{"compound": "Ta2GaB", "space_group": "P63/mmc", "method": "r²SCAN", "elastic constant (C11) [GPa]": 335, "elastic constant (C12) [GPa]": 110, "elastic constant (C13) [GPa]": 127, "elastic constant (C33) [GPa]": 290, "elastic constant (C44) [GPa]": 150}
{"compound": "CrInF₄", "space_group": "C2/c, #15", "system": "for T = 300 K", "method": "r2SCAN+U", "cubic forces at classical thermal displacements percent of harmonic": 20, "four phonon percent of heat carrying phonons scattering": 22, "tunnelling percent of conductivity": 23}
{"compound": "Al₂Y₅As", "space_group": "I4/mcm, #140", "method": "r²SCAN", "plasma frequency [eV]": 1.73, "rms Fermi velocity [×10⁵ m/s]": 1.95, "resistivity times mean free path [×10⁻¹⁶ Ω m²]": 35.6, "lowest plasma frequency [eV]": 1.65, "highest plasma frequency [eV]": 1.87, "resistivity times mean free path along best axis [×10⁻¹⁶ Ω m²]": 30.3}
{"compound": "Ga₂CaBa₂As₄", "space_group": "C2/m, #12", "method": "r2SCAN+rVV10 shifted to the HSE06 gap", "refractive index at 589 nm (at 13° from c)": 3.61, "refractive index at 589 nm (along b)": 3.68, "refractive index at 589 nm (at 33° from a)": 3.95}
{"compound": "FeCuBr₃Cl", "space_group": "P1, #1", "method": "r2SCAN+U+rVV10", "electron density of states mass [m_e]": 12, "effective density of conduction states at 300 K [per cm³]": 1.1e+21, "distance to the next conduction band of its spin [eV]": 0.02, "hole mass [m_e]": 6.5, "hole density of states mass [m_e]": 8.2, "effective density of valence states at 300 K [per cm³]": 5.9e+20}
{"compound": "MnFeB2", "space_group": "Pmc21", "method": "r²SCAN", "volume [Å³/atom]": 8.3}
{"compound": "Sn₇Pd₂La₃", "space_group": "Cmmm, #65", "method": "r²SCAN", "states at the Fermi level [per eV per atom]": 0.33}
{"compound": "Mo₂TaO₆", "space_group": "P4₂nm, #102", "method": "HSE", "calculated least direct gap [eV]": 1.25, "density [g/cm³]": 7.45, "energy above competing phases [meV/atom]": 18}
{"compound": "VZn₂BiO₆", "space_group": "P-1, #2", "system": "Sn dopant on a Bi site", "method": "DD-RSH-CAM", "remark": "further charges may be stable", "transition level above valence band (+1/-1) [eV]": 3.12, "transition level below conduction band (+1/-1) [eV]": 2.06}
{"compound": "Sr₃P₄", "space_group": "Fdd2, #43", "system": "electrons", "method": "r2SCAN with spin–orbit coupling", "remark": "The undoped crystal's own electrons and holes change the coefficient by 10 μV/K or more up to 10¹⁸ per cm³ at 900 K, and the second set's often at heavier doping and lower temperature too. Those values hang on the gap, and on giving electrons and holes the same relaxation time. r2SCAN usually makes a gap too narrow. HSE06 gives these bands a gap of 1.49 eV", "highest power factor over relaxation time (300 K) [×10¹⁰ W/(m K² s)]": 11, "highest power factor over relaxation time (600 K) [×10¹⁰ W/(m K² s)]": 27, "highest power factor over relaxation time (900 K) [×10¹⁰ W/(m K² s)]": 39}
{"compound": "Sr2AuSn", "space_group": "P4/mmm", "system": "119Sn Mössbauer spectrum", "method": "r²SCAN", "isomer shift against CaSnO3 or SnO2 (Sn) [mm/s]": 2.25, "quadrupole splitting (Sn) [mm/s]": 1.87, "field gradient Vzz (Sn) [×10²¹ V/m²]": -22.6, "field gradient's asymmetry (Sn)": 0.00}
{"compound": "MoGe", "space_group": "Cmcm, #63", "system": "fixed MoSi cell", "method": "HSE", "density of states within about 0.2 eV of the Fermi level [states/eV per atom]": 0.359, "mean Fermi velocity [10⁵ m/s]": 4.416}
{"compound": "Sr₃AsClBr₂", "space_group": "P4/mmm, #123", "system": "neutral Br antisite on the Cl site, vs. pure elements, 28 atoms/cell", "method": "r²SCAN", "formation energy [eV]": 0.32}
{"compound": "IrFe₃", "space_group": "P4/mmm, #123", "system": "(001) plane strained biaxially by +2.4%", "method": "PBEsol+SOC", "calculated band gap [eV]": 0.00}
{"compound": "Zn₂PdGd(001) surface", "space_group": "Cmcm, #63", "method": "r²SCAN", "surface energy [J/m2]": 1.25}
{"compound": "Sn₃Sc₇C₂", "space_group": "Cmmm, #65", "method": "r²SCAN", "electrons per atom (filled shells, C 2p)": 3.5, "band centre from the Fermi level (filled shells, C 2p) [eV]": -2.94}